First-principles data

HSE06 gives AgCuPt2Mn4 [C222] (remark: not the ground state) a Poisson's ratio (Hill average) of 0.338, a longitudinal speed of sound in a polycrystal of 4.133 km/s, a transverse speed of sound in a polycrystal of 2.046 km/s and an elastic Debye temperature of 273.2 K. PBEsol gives HfMnCu3Zn [R3m] (remark: not the ground state) a Poisson's ratio (Hill average) of 0.319, a longitudinal speed of sound in a polycrystal of 4.731 km/s, a transverse speed of sound in a polycrystal of 2.438 km/s and an elastic Debye temperature of 341.3 K. PBEsol predicts that InCaCl6 [Fm-3m] has a Poisson's ratio (Hill average) of 0.373. LDA predicts that PdK2H6 [Fm-3m] has a Poisson's ratio (Hill average) of 0.291, a longitudinal speed of sound in a polycrystal of 3.628 km/s, a transverse speed of sound in a polycrystal of 1.971 km/s and an elastic Debye temperature of 273.8 K. r2SCAN gives ZnBaNaSb [F-43m] (at the lattice parameters of NaBaHgSb) a Poisson's ratio (Hill average) of 0.320, a longitudinal speed of sound in a polycrystal of 2.815 km/s, a transverse speed of sound in a polycrystal of 1.448 km/s and an elastic Debye temperature of 151.0 K. r2SCAN gives Ti3TaC4 [Pm-3m] (at the lattice parameters of Hf3TaC4) a Poisson's ratio (Hill average) of 0.155, a longitudinal speed of sound in a polycrystal of 7.179 km/s, a transverse speed of sound in a polycrystal of 4.586 km/s and an elastic Debye temperature of 654.5 K.